Computed values

We ran r²SCAN on monoclinic Nb2Ga3Ge [C2/m] and found that its niobium 4d density of states at the Fermi energy per eV per niobium atom is 0.71, its gallium 4s density of states at the Fermi energy per eV per gallium atom is 0.033, its gallium 4p density of states at the Fermi energy per eV per gallium atom is 0.23, its germanium 4s density of states at the Fermi energy per eV per germanium atom is 0.032 and its germanium 4p density of states at the Fermi energy per eV per germanium atom is 0.13.

When tetragonal Y8BiSb5 [I-4] is calculated with r²SCAN+rVV10, the yttrium 4d density of states at the Fermi energy per eV per yttrium atom is 0.87, the bismuth 6s density of states at the Fermi energy per eV per bismuth atom is 0.007, the bismuth 6p density of states at the Fermi energy per eV per bismuth atom is 0.074, the antimony 5s density of states at the Fermi energy per eV per antimony atom is 0.006 and the antimony 5p density of states at the Fermi energy per eV per antimony atom is 0.068.